Simulation summary

At the r²SCAN level, tetragonal PbSr<sub>3</sub>F<sub>8</sub> (I4/mmm) (300 K) shows a median mean free path of heat carriers of 31 nm, a median group velocity v<sub>g</sub> of the heat carriers of 2.3 km s⁻¹ and a median lifetime of the phonons responsible for heat conduction of 12 ps.
At the r²SCAN level, trigonal LaGeBO<sub>5</sub> (P3<sub>1</sub>) (300 K) shows a median mean free path of heat carriers of 31 nm, a median group velocity v<sub>g</sub> of the heat carriers of 3.1 km s⁻¹ and a median lifetime of the phonons responsible for heat conduction of 9.0 ps.
According to r2SCAN+U+rVV10, monoclinic MoSnO<sub>2</sub> (P2/c) (600 K) has a median mean free path of heat carriers of 5.9 nm, a median group velocity v<sub>g</sub> of the heat carriers of 2.4 km s⁻¹ and a median lifetime of the phonons responsible for heat conduction of 2.1 ps.
According to r²SCAN, triclinic Ta<sub>2</sub>CuO<sub>6</sub> (P-1) (600 K) has a median mean free path of heat carriers of 16 nm, a median group velocity v<sub>g</sub> of the heat carriers of 2.6 km s⁻¹ and a median lifetime of the phonons responsible for heat conduction of 6.0 ps.
At the r²SCAN level, alpha′-AlH<sub>3</sub> (600 K) shows a median mean free path of heat carriers of 22 nm, a median group velocity v<sub>g</sub> of the heat carriers of 4.7 km s⁻¹ and a median lifetime of the phonons responsible for heat conduction of 5.2 ps.
At the r²SCAN level, tetragonal LiNaS (P4/nmm) (300 K) shows a median mean free path of heat carriers of 9.1 nm, a median group velocity v<sub>g</sub> of the heat carriers of 3.2 km s⁻¹ and a median lifetime of the phonons responsible for heat conduction of 2.9 ps.
At the r2SCAN+U level, Y2FeO5 (Pnma) (at 300 K) shows a median mean free path of heat carriers of 42 nm, a median group velocity v<sub>g</sub> of the heat carriers of 3.3 km s⁻¹ and a median lifetime of the phonons responsible for heat conduction of 12 ps.
At the r2SCAN+U level, SrCoP2O7 (P21/c) (at 300 K) shows a median mean free path of heat carriers of 30 nm, a median group velocity v<sub>g</sub> of the heat carriers of 2.8 km s⁻¹ and a median lifetime of the phonons responsible for heat conduction of 7.0 ps.
According to r2SCAN+rVV10, Al5Sb3Te3 (Pmm2) (at 300 K) has a median mean free path of heat carriers of 52 nm, a median group velocity v<sub>g</sub> of the heat carriers of 1.7 km s⁻¹ and a median lifetime of the phonons responsible for heat conduction of 32 ps.
According to r²SCAN, monoclinic Zr<sub>4</sub>MgO<sub>9</sub> (C2/m) (300 K) has a median mean free path of heat carriers of 23 nm, a median group velocity v<sub>g</sub> of the heat carriers of 3.6 km s⁻¹ and a median lifetime of the phonons responsible for heat conduction of 5.7 ps.
At the r²SCAN level, trigonal BaSiTeO<sub>6</sub> (P-31c) (600 K) shows a median mean free path of heat carriers of 11 nm, a median group velocity v<sub>g</sub> of the heat carriers of 2.8 km s⁻¹ and a median lifetime of the phonons responsible for heat conduction of 5.1 ps.